* trigonal BeSe in P-3m1, #164: optB86b-vdW lowest ω_opt(Γ) (< 0 if imaginary) 88.92 1/cm
* tetragonal FeSb2 in I4/mcm, #140: DFT (PBEsol) lowest ω_opt(Γ) (< 0 if imaginary) 67.75 1/cm
* tetragonal Mg3Pt2Au in P4/mmm, #123: HSE06 hybrid DFT lowest ω_opt(Γ) (< 0 if imaginary) 59.09 1/cm
* tetragonal BaCoCuP2 in I-4m2, #119: DFT (PBEsol) lowest ω_opt(Γ) (< 0 if imaginary) 95.06 1/cm
* monoclinic C4H2N2O4 in P21/c, #14, at 1.5 GPa: rVV10 lowest ω_opt(Γ) (< 0 if imaginary) 95.60 1/cm
* trigonal Zr2Ni4ZnAl in P-3m1, #164: PET-OMat-S (machine-learned potential) lowest ω_opt(Γ) (< 0 if imaginary) 108.1 1/cm
* Nb4B2SnTe in P-6m2, +2.4% uniaxial strain along [11-20]: r2SCAN meta-GGA lowest ω_opt(Γ) (< 0 if imaginary) 87.74 1/cm
* cubic Tl2CdZnF6 in Fm-3m, #225: DFT (PBEsol) lowest ω_opt(Γ) (< 0 if imaginary) -29.18 1/cm, average high-frequency dielectric constant 3.437, directionally averaged long-wavelength refractive index 1.854, refractive index difference ne − no 0.000
* monoclinic HgPbSe2 in Cm, #8, at 4 GPa: DFT (PBEsol) lowest ω_opt(Γ) (< 0 if imaginary) 20.86 1/cm
* Co2NiGe2 in R3m, -0.8% uniaxial strain along [11-20]: r2SCAN meta-GGA lowest ω_opt(Γ) (< 0 if imaginary) 126.2 1/cm
* NbPd in Pmma: SevenNet-0 (machine-learned potential) lowest ω_opt(Γ) (< 0 if imaginary) -29.15 1/cm
* cubic SiF4 in I-43m, #217: HSE06+D3 lowest ω_opt(Γ) (< 0 if imaginary) 107.5 1/cm
* tetragonal KLaZr2O6 in P4/mmm, #123: SevenNet-0 (machine-learned potential) lowest ω_opt(Γ) (< 0 if imaginary) -82.76 1/cm
* SbGaO2Se in P4mm: DFT (PBEsol) lowest ω_opt(Γ) (< 0 if imaginary) 73.93 1/cm, average high-frequency dielectric constant 9.234, onset of the high-absorption region (α ≥ 10/μm) 2.207 eV, reflectivity R(λ = 589 nm) 34.35 %, RI at 589 nm 3.790, imaginary part of the refractive index at 589 nm 0.388
* tetragonal CdMgZn2Te4 in I-4, #82: r2SCAN meta-GGA lowest ω_opt(Γ) (< 0 if imaginary) 49.29 1/cm, average κL at 300 K 7.100 W/(m K), κL (⊥ c, 300 K) 7.250 W/(m K), c-axis κ_lat at 300 K 6.800 W/(m K), mean κ_lat of the monoisotopic crystal at T = 300 K 7.281 W/(m K)
* orthorhombic Sb2Se3, +2% [001] uniaxial strain, lateral dimensions fixed: HSE06+D3 lowest ω_opt(Γ) (< 0 if imaginary) 14.27 1/cm